Computed values

ZnAuLaSb2 (space group No. 156) / HSE06 / cell volume V (Z = 1): 139.6 Å³
Hf2Se (space group No. 194) / r²SCAN+rVV10 / cell volume V: 123.9 Å³ / number of formula units Z: 2
AlCdAsSe (space group No. 31) / r²SCAN / cell volume V (8 atoms): 203.3 Å³
AgLiP2Se6 (space group No. 5) / PBEsol / cell volume V (Z = 2): 449.3 Å³
In2PdMg7 (space group No. 15) / r²SCAN / cell volume V (Z = 4): 866.4 Å³
SnCr2Ag2S6 (space group No. 5) / r²SCAN / cell volume V (Z = 4): 979.7 Å³
Rh2Au2O7 (space group No. 227) / r²SCAN / cell volume V: 1007 Å³ / number of atoms in the cell: 88
Pt2O5Se (space group No. 36) / r²SCAN+rVV10 / cell volume V (64 atoms): 941.4 Å³
Sn2Ni9V (space group No. 123) / r²SCAN / cell volume V (Z = 1): 143.6 Å³ / volume per atom: 11.97 Å³
AlWO4 (space group No. 65) / vdW-DF-cx / cell volume V (12 atoms): 120.0 Å³
GaGeTe3 (space group No. 148) / r²SCAN+rVV10 / cell volume V (hexagonal axes, Z = 6): 887.1 Å³ / volume per atom: 29.57 Å³
PdPtRhNb (space group No. 119) / HSE06 / cell volume V: 119.7 Å³ / number of formula units Z: 2 / volume per atom: 14.96 Å³